DFT results

According to PET-OMAD-S (machine-learned potential), tetragonal Zn₄LaCd (space group P4/mmm) has a C11 of 57.39 GPa, a C12 of 65.31 GPa, a C13 of 57.96 GPa, a C33 of 110.7 GPa and a C44 of 38.94 GPa.